Computed values

r2SCAN meta-GGA run on hexagonal WFeP2 [P63/mmc] (remark: metallic, and in good metals electrons carry most of the heat) finished: vl = 6.36 km/s, shear wave velocity = 3.84 km/s, Debye-averaged speed of sound = 4.24 km/s, Debye temperature θD = 531 K, glass limit of κ_lat = 1.4 W/(m K)
GGA-PBEsol run on tetragonal Sc5RuAg4 [P4/mmm] finished: lowest zone-centre optic mode frequency (negative when imaginary) = 51.08 1/cm
r2SCAN meta-GGA run on orthorhombic Ni3Pt [Cmcm] finished: ρλ figure of merit along the worst transport axis = 8.26 ×10⁻¹⁶ Ω m², spin polarization of the current = 32 %
r2SCAN and r2SCAN+rVV10 run on triclinic CAs2O5 [P1] (remark: signs depend on the cell's orientation) finished: electro-optical coefficient r12 = -2.63 pm/V, electro-optical coefficient r32 = 2.44 pm/V, electro-optical coefficient r53 = -2.08 pm/V, electro-optical coefficient r13 = 1.85 pm/V, electro-optical coefficient r33 = -0.78 pm/V, electro-optical coefficient r41 = -0.76 pm/V